DFT results

TaW2Ti (Pmmm) by PBE => volume of the unit cell (Z = 1) 66.37 Å³
Fe3Co7 (C2/m) by r2SCAN+rVV10 => volume of the unit cell (20 atoms) 222.4 Å³
InSiP (R3m) by PET-OMAD-S (machine-learned potential) => volume of the unit cell (hexagonal axes, Z = 6) 422.6 Å³
AuCu2In (P4/mmm) by r2SCAN => volume of the unit cell (4 atoms) 61.35 Å³, volume per atom 15.34 Å³
ordered Ga0.5Al0.5P0.75Sb0.25 (R3m) by MS2 => volume of the unit cell (hexagonal axes, 24 atoms) 534.7 Å³
HfSn2S3Se3 (R3) by HSE06+D3(BJ) => volume of the unit cell (hexagonal axes) 630.2 Å³, number of atoms in the cell 27
Zr2Ti3VN8 (Cm) by HSE06 => volume of the unit cell (28 atoms) 281.4 Å³
Y3RuIn5 (P-62m) by r2SCAN => volume of the unit cell 216.7 Å³, number of formula units Z 1, volume per atom 24.08 Å³